formula  symmetry  method  result
trigonal CdCrPuO6  P-31c  r2SCAN+U  magnetisation 0.41 T
tetragonal BaLaZn2  P4/mmm  r²SCAN  magnetisation 0.026 T; spin polarisation at Fermi level -5 %
Magnéli phase V9O17  -  r²SCAN  magnetisation 0.50 T; spin polarisation at Fermi level 100 %
monoclinic BaMgAl  C2/m  r²SCAN  magnetisation 0.042 T; spin polarisation at Fermi level -3 %
orthorhombic FeCuZn4  Cmmm  r²SCAN  magnetisation 0.36 T; spin polarisation at Fermi level -18 %
monoclinic Eu3Al2P4  C2/c  r²SCAN  magnetisation 1.16 T; spin polarisation at Fermi level 100 %
orthorhombic Sc4GaSbO  Cmcm  r²SCAN  magnetisation 0.12 T; spin polarisation at Fermi level 12 %
rhombohedral CaCu3Mn3RuO12  R-3  r2SCAN+U  magnetisation 0.59 T; spin polarisation at Fermi level 25 %
Y3Sc3IrTe2  P-62m  r²SCAN  magnetisation 0.061 T; spin polarisation at Fermi level 2 %
Y6VBi2  P-62m  r2SCAN+rVV10  magnetisation 0.007 T; spin polarisation at Fermi level -57 %
triclinic Na2Cu3Ge4O12  P-1  r2SCAN+U  magnetisation 0.046 T
monoclinic Na2Cu2MnSe4  C2/m  r²SCAN  magnetisation 0.23 T; spin polarisation at Fermi level 56 %